First-principles data

When Hf₂ZrAlN (space group Cmc2₁) is calculated with MS-PBEl, the unit cell volume (Z = 4) is 338.3 Å³ and the volume per atom is 16.91 Å³.
We ran BEEF-vdW on SrMg₂InGe (space group I4mm) and found that its volume of the unit cell is 264.2 Å³ and its number of atoms in the cell is 10.
When Na₂ZnSn₂S₆ (space group Fdd2) is calculated with vdW-DF3-opt2, the unit cell volume (88 atoms) is 2217 Å³.
We ran DFT-r2SCAN on Mo₆PtZn₃N₂ (space group R32) and found that its volume of the conventional unit cell (hexagonal axes) is 939.6 Å³, its number of atoms in the cell is 72 and its volume per atom is 13.05 Å³.
We ran GFN1-xTB (tight binding) on ZrS2 (space group P21/m) (remark: doubtful: it relaxed to a cell whose proportions differ from the given one's by over 8%) and found that its conventional cell volume is 124.3 Å³ and its number of atoms in the cell is 6.
We ran SevenNet-l3i5 (machine-learned potential) on KNdO₂ (space group R3̄m) and found that its cell volume (hexagonal axes) is 218.3 Å³ and its number of atoms in the cell is 12.
We ran DFT-r2SCAN on CuRh₃ (space group I4/mmm) and found that its unit cell volume (Z = 2) is 105.9 Å³ and its volume per atom is 13.24 Å³.
We ran DFT-PBE on HfGeO₄ (hafnium germanate) (space group Cmmm) and found that its unit cell volume (Z = 2) is 135.2 Å³.